Nb2YRb3O8 in P-3m1 / r²SCAN / magnetic moment 0.00 μB per formula unit
pyrite-type NiSe2 in Pa-3 / r²SCAN / magnetic moment 0.00 μB per formula unit
Y12Co6Pb in Im-3 / GGA-PBE / magnetic moment 0.00 μB per formula unit
Hf8Ba7KN16 in R-3m / r²SCAN / magnetic moment 0.00 μB per formula unit
Zn6Au4Y in P-6m2 / r²SCAN / magnetic moment 0.00 μB per formula unit
WLa2O6 in P-3m1 / GGA-PBE / magnetic moment 0.00 μB per formula unit
ZnAgPO4 in I-4 / GGA-PBEsol / magnetic moment 0.00 μB per formula unit
Pd3Se6S2 in R-3 / r2SCAN+rVV10 / magnetic moment 0.00 μB per formula unit
GaFeMn4 in C2/m / r2SCAN+rVV10 / magnetic moment 0.00 μB per formula unit
Ni4Pt4Fe2Mn in Immm / r²SCAN (remark: another spin order may be lower) / magnetic moment 14.68 μB per formula unit
Al4IrPrSi2 in P4/mmm / r²SCAN (remark: 4f moments left out) / magnetic moment 0.00 μB per formula unit
HfTi2TaO8 in Pmmm / revTPSS (remark: another spin order may be lower) / magnetic moment 0.67 μB per formula unit
Al3Pd2Co in P4/mmm / LDA+SOC / magnetic moment 0.34 μB per formula unit
Ti2Pd3Pt3 in P63/mmc / r²SCAN / magnetic moment 0.00 μB per formula unit
Be3N2 in P6_3/mmc / HSE / magnetic moment 0.00 μB per formula unit
WN in R-3m / GGA-PBE / magnetic moment 0.00 μB per formula unit
Li2ZnGeS4 in I-4 / r²SCAN / magnetic moment 0.00 μB per formula unit
Zr2PTe2 in R-3m / r2SCAN+rVV10 / magnetic moment 0.00 μB per formula unit
RuHfSn2O6 in C2/m / LAK (remark: another spin order may be lower) / magnetic moment 2.0 μB per formula unit
SnGaRu6 in P-6m2 / r²SCAN (remark: another spin order may be lower) / magnetic moment 4.15 μB per formula unit
PtNp in Cmcm / PBEsol+SOC (remark: other calculations of this phase find no net moment) / magnetic moment 3.41 μB per formula unit
Ga3La10As3 in P-62m / r²SCAN / magnetic moment 0.75 μB per formula unit
TiGaO3 in P2_1/m / r2SCAN+U / magnetic moment 0.00 μB per formula unit
ZnNi3Sm2 in R-3m / GGA-PBE (remark: 4f moments left out) / magnetic moment 0.00 μB per formula unit